First-principles data

PBEsol+DMFT run on Al3Pt2Rh (P4/mmm, no. 123) finished: linear specific heat coefficient γ = 5.940 mJ/(mol K²)
PBEsol+DMFT run on Pt2Nb (Immm, no. 71), under biaxial strain of +0.8% in the (001) plane finished: linear specific heat coefficient γ = 4.224 mJ/(mol K²)
PBEsol+DMFT run on Pd2YSi (10-10) (P6_3/mmc, no. 194), slab thickness = 7.3 Å finished: linear specific heat coefficient γ = 6.432 mJ/(mol K²)
PBEsol+DMFT run on PtRu3 (Imm2, no. 44) finished: linear specific heat coefficient γ = 12.116 mJ/(mol K²)
PBEsol+DMFT run on MnFeSi4 (P4/mmm) finished: linear specific heat coefficient γ = 19.878 mJ/(mol K²)
PBEsol+DMFT run on RuP3 (P-1), (001) surface, 18.1 Å film finished: linear specific heat coefficient γ = 1.768 mJ/(mol K²)
PBEsol+DMFT run on Co13Ir3 (P4/mmm) finished: linear specific heat coefficient γ = 678.9 mJ/(mol K²)
PBEsol+DMFT run on VIr (I41/amd) finished: linear specific heat coefficient γ = 6.408 mJ/(mol K²)